First-principles data

r2SCAN+rVV10 predicts that MoSe2 on WS2 has a binding energy of 17.53 meV/Å², a spacing of 3.492 Å and an interface dipole of -0.011 eV.
r2SCAN+rVV10 predicts that a vertical InSe/HfNI heterostructure of monolayers has a binding energy of 13.29 meV/Å², a spacing of 3.648 Å and an interface dipole of 0.10 eV.
r2SCAN+rVV10 gives a vertical WTeS/ZrS2 heterostructure of monolayers a binding energy of 15.58 meV/Å², a spacing of 3.332 Å and an interface dipole of -0.048 eV.
r2SCAN+rVV10 gives a vertical HgI2/InSe heterostructure of monolayers a binding energy of 9.20 meV/Å², a spacing of 3.56 Å and an interface dipole of 0.0117 eV.
r2SCAN+rVV10 gives a vertical MgI2/PtSSe heterostructure of monolayers a binding energy of 11.0 meV/Å², a spacing of 3.74 Å and an interface dipole of -0.122 eV.
r2SCAN+rVV10 predicts that Bi2Te3 on MoSi2N4 has a binding energy of 15.7 meV/Å² and a spacing of 3.53 Å.
r2SCAN+rVV10 gives a vertical MoSeS/MoSe2 heterostructure of monolayers a binding energy of 17.43 meV/Å², a spacing of 3.462 Å and an interface dipole of 0.07 eV.
r2SCAN+rVV10 gives a vertical TeO2/BiOI heterostructure of monolayers a binding energy of 12.68 meV/Å² and a spacing of 3.282 Å.